Calculated properties

VWGeSi3 in No. 38 / PET-MAD-S 1.6 (machine-learned potential) / volume of the unit cell (Z = 2): 160.2 Å³
Zr2MgN2Se2 in No. 166 / r2SCAN / unit cell volume (hexagonal axes): 348.4 Å³ / number of atoms in the cell: 21 / volume per atom: 16.59 Å³
cubic perovskite TiPbO3 / PBEsol / conventional cell volume: 60.09 Å³ / number of atoms in the cell: 5
BaPtGa2 in R-3m / SevenNet-l3i5 (machine-learned potential) / cell volume V (hexagonal axes, 12 atoms): 295.2 Å³ / volume per atom: 24.60 Å³
ordered Mo0.25W0.75O3 in No. 8 / PET-MAD-S 1.6 (machine-learned potential) / conventional cell volume: 447.4 Å³ / number of atoms in the cell: 32
FeV2O4 in Fd-3m / HSE06 / unit-cell volume (Z = 8): 607.0 Å³ / volume per atom: 10.84 Å³
NiCoMoSi6 in No. 44 / PBEsol / conventional cell volume (18 atoms): 245.9 Å³
Sr2PdCuAs2 in P-6m2 / PET-MAD-S 1.6 (machine-learned potential) / unit cell volume: 138.4 Å³ / number of atoms in the cell: 6
α-CF4 in No. 15 / rVV10 / unit-cell volume: 251.1 Å³ / number of formula units Z: 4
Si2CGe in No. 115 / PBEsol / cell volume V (8 atoms): 119.7 Å³
Zn2CuLaGe in No. 42 / HSE12s / conventional cell volume: 387.2 Å³ / number of formula units Z: 4
AlGaFePd in No. 99 / PBEsol / unit cell volume (4 atoms): 50.89 Å³ / volume per atom: 12.72 Å³
SnSc6GeN in No. 216 / PBEsol / volume of the unit cell: 672.4 Å³ / number of formula units Z: 4 / volume per atom: 18.68 Å³
GaCu8 in No. 139 / r²SCAN+SOC / cell volume V: 211.6 Å³ / number of atoms in the cell: 18 / volume per atom: 11.75 Å³
TiO2(B) in No. 12 / PBEsol / unit cell volume (24 atoms): 283.9 Å³
MoRhSi in Pnma / r2SCAN / cell volume (Z = 4): 167.3 Å³ / volume per atom: 13.94 Å³
Ba3Ga2Sb4 in C2/c / r²SCAN+rVV10 / cell volume V: 1286 Å³ / number of formula units Z: 4
TaZr2TiN4 in Pmm2 / SevenNet-l3i5 (machine-learned potential) / cell volume (8 atoms): 89.03 Å³
IrRe3 in No. 221 / LDA / unit cell volume (4 atoms): 56.32 Å³
Sc4Mg3Fe in P4/mmm / r2SCAN / unit cell volume: 173.8 Å³ / number of formula units Z: 1
In2AlNSb2 in I-4m2 / MACE-MPA-0 (machine-learned potential) / unit cell volume: 313.7 Å³ / number of atoms in the cell: 12
Sn2HfS6 in No. 148 / PET-OMat-S+D3(BJ) (machine-learned potential) / unit cell volume (hexagonal axes): 603.8 Å³ / number of atoms in the cell: 27
CsGa2SnGe3Te2 in Amm2 / r2SCAN / volume of the conventional unit cell: 546.8 Å³ / number of formula units Z: 2 / volume per atom: 30.38 Å³
Y2CeH6 in No. 71 / r2SCAN / unit cell volume: 225.0 Å³ / number of formula units Z: 2 / volume per atom: 12.50 Å³